{"compound": "BiPtO3", "space_group": "P21/m", "method": "r²SCAN", "elastic constant C46 [GPa]": -10.2}
{"compound": "PH4Br (phosphonium bromide)", "space_group": "P4/nmm", "method": "diffusion Monte Carlo on cohesion (with LDA's fixed nodes, against r2SCAN+rVV10)", "DMC correction to the cohesive energy [eV atom⁻¹]": -0.02}
{"compound": "(110)-oriented Ba2GeTe4 surface", "space_group": "Ama2", "method": "r²SCAN", "valence band maximum below the vacuum level [eV]": 5.44}
{"compound": "SrYHf2N4", "space_group": "Imma", "method": "r²SCAN", "density ρ [g/cm^3]": 9.08, "formation energy ΔEcp relative to the most competing phases [meV per atom]": 50, "N(EF) [per eV per atom]": 0.15}
{"compound": "C2/m As2Te3(100)/P63mc ZnO(10-10) interface", "method": "r2SCAN+rVV10", "interface separation energy [J/m^2]": 0.37, "minimum distance across the interface d_min [angstrom]": 2.74, "dipole-induced potential shift at the interface [eV]": -0.65}
{"compound": "La2Ti2O5Se2", "space_group": "C2/m", "system": "for T = 300 K", "method": "r²SCAN", "κL along a in a single 100 nm grain [W/m-K]": 3.4, "single-grain lattice thermal conductivity κl (b axis, 100 nm grain) [W/m-K]": 3.5, "intragranular κ_lat along the c axis (grain size 100 nm) [W/m-K]": 1.3}
{"compound": "ZrRh4Zn2Sn", "space_group": "P4/mmm", "method": "r²SCAN", "Zr 4d electron count per atom (filled states)": 3.0, "zirconium 4d band centre (filled states only, Fermi level at zero) [eV]": -3.35, "Rh 4d electron count per atom (filled states)": 8.6, "rhodium 4d band centre (filled states only, Fermi level at zero) [eV]": -2.90, "Zn 3d electron count per atom (filled states)": 10, "zinc 3d band centre (filled states only, Fermi level at zero) [eV]": -7.51}
{"compound": "Pd2Ag4Au3", "space_group": "C2/m", "method": "r²SCAN", "ε2^inter(3 eV)": 8.4, "ε2^inter(5 eV)": 4.6}
{"compound": "MgNiO3", "space_group": "Pnma", "system": "(100) surface, 7.7 Å film", "method": "AM05", "work function [eV]": 5.94}
{"compound": "Li6TaTe4I3", "space_group": "R3", "method": "r²SCAN", "volume [Å3/atom]": 32.6}
{"compound": "K2PaF7", "space_group": "C2/c", "method": "r²SCAN", "elastic constant C44 [GPa]": 3.8, "elastic constant C55 [GPa]": 24.0, "elastic constant C66 [GPa]": 17.6, "elastic constant C15 [GPa]": -6.0, "elastic constant C25 [GPa]": 2.6, "elastic constant C35 [GPa]": -16.5}
{"compound": "NaRuH2Cl8", "space_group": "C2/m", "method": "r2SCAN+rVV10", "antiferromagnetic transition temperature [K]": 39, "molecular-field ordering temperature [K]": 74, "Curie–Weiss temperature [K]": -91, "width of the magnon spectrum [meV]": 14, "maximum magnon velocity v_max [km s⁻¹]": 10, "magnon velocity (minimum) [km s⁻¹]": 2.2}